Calculated properties

[MACE-MPA-0+D3(BJ) (machine-learned potential)] GeSi3O8 [C2/m]: unit cell volume = 200.3 Å³, number of formula units Z = 2
[r2SCAN+U] Ni₇O₈ [Cmmm]: unit cell volume (30 atoms) = 285.0 Å³, volume per atom = 9.500 Å³